DFT results

DFT (LDA) run on Li2MgSiS4 (I-42m) finished: absorption length at 30.4 nm (TDDFT) = 430.9 nm, absorption length at 58.4 nm (TDDFT) = 25.6 nm, reflectance at a wavelength of 30.4 nm from time-dependent density functional theory = 0.13 %, reflectance at a wavelength of 58.4 nm from time-dependent density functional theory = 5.8 %, absorption length ratio L_abs(30.4 nm)/L_abs(58.4 nm) = 16.8
DFT (r2SCAN) run on Co8S9Cl60 (P3) finished: absorption length at 30.4 nm (TDDFT) = 193.7 nm, absorption length at 58.4 nm (TDDFT) = 11.2 nm, reflectance at a wavelength of 30.4 nm from time-dependent density functional theory = 0.25 %, reflectance at a wavelength of 58.4 nm from time-dependent density functional theory = 7.4 %, absorption length ratio L_abs(30.4 nm)/L_abs(58.4 nm) = 17.2
DFT (LDA) run on Li3PCl6 (R3) finished: absorption length at 30.4 nm (TDDFT) = 487.9 nm, absorption length at 58.4 nm (TDDFT) = 15.7 nm, reflectance at a wavelength of 30.4 nm from time-dependent density functional theory = 0.16 %, reflectance at a wavelength of 58.4 nm from time-dependent density functional theory = 5.4 %, absorption length ratio L_abs(30.4 nm)/L_abs(58.4 nm) = 31.1